Computed values

| Formula | Symmetry | Theory | Result | lab value |
|---|---|---|---|---|
| KNaAl2Te4 | P4/mcc, no. 124 | r²SCAN | shear modulus μ 13 GPa; elastic modulus 32 GPa | - |
| Na3IrH6 | Pnma, no. 62 | r²SCAN | shear modulus μ 18.8 GPa; elastic modulus 47.1 GPa; transverse contraction ratio 0.25; calculated density 3.85 g/cc; bulk modulus B 31.4 GPa; universal elastic anisotropy index 0.44 | - |
| Ca3(AsO4)2 | R-3m, no. 166 | r²SCAN | shear modulus μ 19.8 GPa; elastic modulus 56.0 GPa; transverse contraction ratio 0.41; calculated density 4.05 g/cc; bulk modulus B 104 GPa; universal elastic anisotropy index 37 | Ca3(AsO4)2 (R3c): density = 3.6 g/cm³ (298 K) |
| Li15Hf8N16 | P3m1, no. 156 | r²SCAN | shear modulus μ 113 GPa; elastic modulus 269 GPa | - |
| Ca3Au2Bi | P-3m1, no. 164 | r²SCAN | shear modulus μ 19.6 GPa; elastic modulus 51.0 GPa; transverse contraction ratio 0.30; calculated density 7.61 g/cc; bulk modulus B 39.9 GPa; universal elastic anisotropy index 0.79 | - |
| SrIrGe | P4/nmm | r²SCAN+rVV10 | shear modulus μ 33.2 GPa; elastic modulus 77.0 GPa; transverse contraction ratio 0.16; calculated density 8.15 g/cc; bulk modulus B 18.6 GPa; universal elastic anisotropy index 6.5 | - |
| Ti2Ir2PtZn | C2/m, no. 12 | r²SCAN | shear modulus μ 102 GPa; elastic modulus 267 GPa | - |
| Hf3AuN | Pm-3m, no. 221 | r²SCAN | shear modulus μ 93.1 GPa; elastic modulus 240 GPa; transverse contraction ratio 0.29; calculated density 14.7 g/cc; bulk modulus B 187 GPa; universal elastic anisotropy index 0.30 | - |
| InTiMoO6 | P4_2nm, no. 102 | r²SCAN+U | shear modulus μ 94.1 GPa; elastic modulus 247 GPa; transverse contraction ratio 0.31; calculated density 5.70 g/cc; bulk modulus B 218 GPa; universal elastic anisotropy index 1.1 | - |
| CrXeF6 | P21/c | r²SCAN+U+rVV10 | shear modulus μ 8.7 GPa; elastic modulus 22.3 GPa; transverse contraction ratio 0.29; calculated density 3.79 g/cc; bulk modulus B 15.8 GPa; universal elastic anisotropy index 3.7 | - |
| L10 FePt | P4/mmm, no. 123 | r²SCAN | shear modulus μ 89 GPa; elastic modulus 234 GPa | - |
| HfMo3 | Immm | r²SCAN | shear modulus μ 84.0 GPa; elastic modulus 223 GPa; transverse contraction ratio 0.33; calculated density 11.6 g/cc; bulk modulus B 215 GPa; universal elastic anisotropy index 0.41 | - |
| RhPt3Si4 | Pm | r²SCAN | shear modulus μ 90.2 GPa; elastic modulus 235 GPa; transverse contraction ratio 0.30; calculated density 11.3 g/cc; bulk modulus B 200 GPa; universal elastic anisotropy index 0.32 | - |
| SrPbLa2Ni2Ru2O12 | P1, no. 1 | r²SCAN | shear modulus μ 67 GPa; elastic modulus 177 GPa | - |
| Ti2TlC | P63/mmc | r²SCAN | shear modulus μ 96.4 GPa; elastic modulus 234 GPa; transverse contraction ratio 0.21; calculated density 8.49 g/cc; bulk modulus B 134 GPa; universal elastic anisotropy index 0.18 | density = 8.63 g/cm³ (theoretical density from lattice parameters) |
| Y2S3 | P21/m | r²SCAN | shear modulus μ 33.0 GPa; elastic modulus 86.4 GPa; transverse contraction ratio 0.31; calculated density 3.91 g/cc; bulk modulus B 75.3 GPa; universal elastic anisotropy index 0.61 | Y2S3 (monoclinic, P21/m): density = 3.87 g/cm³ (theoretical density) |